Computed values

r2SCAN+rVV10 predicts that C14H14CdN4O4 [Iba2, no. 45] has an E_above_hull of 239 meV atom⁻¹, an atomisation energy per atom of 4.88 eV atom⁻¹ and a density ρ of 1.95 g/cm³.
r2SCAN gives MgHf4N5 [I4/m, no. 87] a Fermi-level DOS including spin-orbit effects of 0.19 per eV per atom and a spin-orbit-corrected cohesive energy E_coh of 6.80 eV atom⁻¹.
In experiments on Bi2GeO5 (orthorhombic, Cmc21), the optical gap is 3.35 eV (powder, nanostructure, from absorption edge near 370 nm, nanosheet microflowers, UV-vis diffuse reflectance). vdW-DF2 predicts that Bi2GeO5 [Cmc21] (+1% biaxial strain in the (100) plane) has a computed minimum direct band gap of 2.548 eV.
r2SCAN gives MgZr6Sb2 [P-62m] an interband part of Im ε(ω) at a photon energy of 0.5 eV of 32, an interband part of Im ε(ω) at a photon energy of 0.75 eV of 26, an interband part of Im ε(ω) at a photon energy of 1 eV of 33, an interband part of Im ε(ω) at a photon energy of 1.25 eV of 32, an interband part of Im ε(ω) at a photon energy of 1.5 eV of 29 and an interband part of Im ε(ω) at a photon energy of 2 eV of 19.
r2SCAN gives IrAsTe [P213, no. 198] (at T = 600 K) a frequency below which phonons contribute 50% of κL in 100 nm grains of 80 cm^-1 and a frequency below which phonons contribute 90% of κL in 100 nm grains of 136 cm^-1.
r2SCAN + spin-orbit coupling gives holes in Cd2Zn2Te3Se [C2, no. 5] a thermoelectric power at 300 K and a carrier density of 1e+18 cm⁻³ of 438 uV/K, a thermoelectric power at 300 K and a carrier density of 1e+19 cm⁻³ of 255 uV/K, a thermoelectric power at 300 K and a carrier density of 1e+20 cm⁻³ of 112 uV/K and a thermoelectric power at 300 K and a carrier density of 1e+21 cm⁻³ of 33 uV/K.
PBEsol predicts that half-Heusler LiCaP has an electron effective mass m* of 0.62 m₀.
r2SCAN+U predicts that NpSnCl6 [R-3] has an atomic volume of 30.3 Å3/atom.